Computed values

[LDA] rhombohedral TiCo [R-3m, No. 166]: volume of the unit cell (hexagonal axes) = 75.43 Å³, number of formula units Z = 3
[CHGNet 0.3.0 (machine-learned potential)] InGa2ScN4 [P3m1]: volume of the unit cell (8 atoms) = 107.8 Å³, volume per atom = 13.48 Å³